DFT-r2SCAN gives In₄P₆N₁₂S in #8 a unit cell volume of 621.0 Å³ and a number of atoms in the cell of 46.
DFT-PBEsol gives NiAs-type MoN a volume of the unit cell of 39.18 Å³ and a number of atoms in the cell of 4.
DFT-PBEsol predicts that ZrAuAl₂ in #123 has a cell volume V of 68.41 Å³ and a number of formula units Z of 1.
r2SCAN+rVV10 gives K₂Li₂PuSe₄ in #12 a unit cell volume (18 atoms) of 461.0 Å³.
DFT-PBE predicts that Ir₃Be₅ in #65 has a volume of the unit cell (Z = 2) of 165.9 Å³ and a volume per atom of 10.37 Å³.
PET-OMat-S (machine-learned potential) gives Cd₄Zn₄S₆TeSe in #42 a cell volume of 1573 Å³, a number of formula units Z of 4 and a volume per atom of 24.58 Å³.
DFT-HSE06 gives Pd₂CuIn in #139 a volume of the conventional unit cell (Z = 2) of 123.0 Å³ and a volume per atom of 15.38 Å³.
r2SCAN+SOC gives TiV3Mo4Pd4 in I4mm a volume of the unit cell of 355.7 Å³ and a number of formula units Z of 2.
DFT-r2SCAN gives NaYGe in #194 a conventional cell volume (6 atoms) of 138.0 Å³ and a volume per atom of 23.00 Å³.
DFT-r2SCAN predicts that Cs₂OsO₄ in #36 has a cell volume of 680.7 Å³ and a number of atoms in the cell of 28.
EAM (force field) predicts that TiCu3Al in Cmcm has a volume of the conventional unit cell (20 atoms) of 282.8 Å³ and a volume per atom of 14.14 Å³.
AM05 gives TiFeCoGa in F-43m a unit cell volume of 187.9 Å³ and a number of formula units Z of 4.
MACE-MPA-0 (machine-learned potential) predicts that Ga3NAs2 in P3m1 has a unit cell volume (Z = 1) of 117.3 Å³.
r2SCAN+SOC predicts that AlGaB2Sb3As in Pm has a cell volume of 175.6 Å³ and a number of formula units Z of 1.
r2SCAN+rVV10 gives CaInN in #63 a unit cell volume of 211.8 Å³, a number of atoms in the cell of 12 and a volume per atom of 17.65 Å³.
HSE06+D3 predicts that In₂O(NH)(OH)Cl in #4 has a cell volume V (Z = 2) of 200.5 Å³ and a volume per atom of 12.53 Å³.
DFT-PBEsol gives Pt₇Al in #225 a conventional cell volume (32 atoms) of 474.6 Å³.
DFT-r2SCAN predicts that Li2O in P-62m has a unit-cell volume of 67.23 Å³, a number of formula units Z of 3 and a volume per atom of 7.470 Å³.
HISS predicts that L21 TiCu₂Al has a unit cell volume of 214.5 Å³, a number of atoms in the cell of 16 and a volume per atom of 13.41 Å³.
r2SCAN+rVV10 gives TeO2 in I41/a a unit cell volume (Z = 16) of 704.6 Å³ and a volume per atom of 14.68 Å³.
DFT-PBE predicts that FeMn₂Ni in #123 (remark: not the ground state) has a cell volume (4 atoms) of 42.53 Å³.
r2SCAN+rVV10 predicts that Bi₂CoIrSe₂ in #4 has a volume of the conventional unit cell of 240.4 Å³, a number of formula units Z of 2 and a volume per atom of 20.03 Å³.
r2SCAN+D3(BJ) predicts that WReS₃Te in #156 has a cell volume V of 115.5 Å³ and a number of atoms in the cell of 6.
PET-OMat-S (machine-learned potential) gives Ru₃Co₂Al₅ in #10 a cell volume V (10 atoms) of 128.6 Å³.
r2SCAN+rVV10 gives Ba(IO3)2·H2O in C2/c a unit-cell volume (Z = 4) of 696.0 Å³.
DFT-r2SCAN gives KReF₆ in #166 a unit cell volume (hexagonal axes, Z = 3) of 365.3 Å³.
DFT-r2SCAN gives Hf₃Ni₂RhGa₃ in #189 a volume of the unit cell (9 atoms) of 141.1 Å³.
r2SCAN+D3(BJ)-ATM gives Zr4Pd3Au in Pm a cell volume (Z = 1) of 153.3 Å³.
DFT-PBEsol gives ScGaW₃O₁₂ in #198 a volume of the conventional unit cell of 1231 Å³ and a number of formula units Z of 4.
rigid-ion Morse (force field) gives Ba2TiSnO6 in P4/mmm a unit cell volume (Z = 1) of 134.4 Å³.
DFT-PBEsol predicts that Nb3Hf2VGeSi2 in Amm2 has a conventional cell volume of 297.9 Å³ and a number of formula units Z of 2.
DFT (LDA) predicts that Zr₅W in #12 has a unit-cell volume (Z = 2) of 243.8 Å³ and a volume per atom of 20.32 Å³.